Computed values

| formula | symmetry | system | method | result |
|---|---|---|---|---|
| chalcopyrite cadmium germanium phosphide | - | Ge_{Cd} | r2SCAN with HSE06 band edges | unpaired electrons (charge +2) 0.00; unpaired electrons (charge +1) 1; unpaired electrons (charge 0) 0.00 |
| WMoSe₂S₂ | No. 187 | Re_{W} | r2SCAN+rVV10 with HSE06 band edges | unpaired electrons (charge +1) 0.00; unpaired electrons (charge 0) 1 |
| Bi₂OS₂ | No. 129 | S_{Bi}, direct coordinates 0.25 0.25 0.63, Wyckoff symbol 2c | r2SCAN+rVV10 with HSE06 band edges | unpaired electrons (charge +1) 0.00; unpaired electrons (charge 0) 1; unpaired electrons (charge -1) 0.00 |
| SrGeTeO₆ | No. 149 | V_{Ge} | r2SCAN with HSE06 band edges | unpaired electrons (charge +2) 0.00; unpaired electrons (charge +1) 1; unpaired electrons (charge 0) 0.00; unpaired electrons (charge -1) 1; unpaired electrons (charge -2) 0.00; unpaired electrons (charge -3) 1 |